La2O (P4/mmm)
functional: rev-vdW-DF2
magnetic moment per formula unit: 0.00 μB

CoIr3 (I4/mmm)
functional: DFT (r2SCAN)
total magnetic moment: 2.6 μB per formula unit

cobalt chromate (Cmcm)
functional: DFT (r2SCAN)
net magnetisation: 0.00 μB per formula unit

CrIr3 (Pm-3m)
functional: hybrid DFT (HSE06)
magnetic moment per formula unit: 1.53 μB

BaSr2Al (P4mm)
functional: DFT (r2SCAN)
total magnetic moment: 0.00 μB per formula unit

Ta3AsTe3 (P63/m)
functional: DFT (r2SCAN)
net moment per formula unit: 0.00 μB

Cu7Sn2S8 (Amm2)
functional: DFT (r2SCAN)
total magnetic moment per formula unit: 0.00 μB

CaMnBr4 (Fdd2)
functional: r2SCAN+U+rVV10
net magnetisation: 0.00 μB per formula unit

NaNi2TeO6 (C2)
functional: r2SCAN+rVV10
total magnetic moment: 0.00 μB per formula unit

Cs8Sm8Ge7SiSe32 (P1)
functional: HSEsol
remark: 4f moments left out
magnetic moment: 0.00 μB per formula unit

Ta3V3C (Fd-3m)
functional: DFT (r2SCAN)
magnetic moment: 0.00 μB per formula unit

Sr24CeHf5O36 (P-3)
functional: r2SCAN0
total magnetic moment: 0.00 μB/formula unit

ZrTa2N (Cmmm)
functional: DFT (r2SCAN)
net magnetic moment per f.u.: 0.00 μB

BaNiC2 (I-4m2)
functional: DFT (r2SCAN)
magnetic moment: 0.00 μB per formula unit

Sc8CoSn2 (Immm)
functional: DFT (r2SCAN)
net magnetic moment per f.u.: 3.85 μB

Nb2Ni21Be6 (Fm-3m)
functional: DFT (r2SCAN)
net magnetic moment: 0.00 μB/formula unit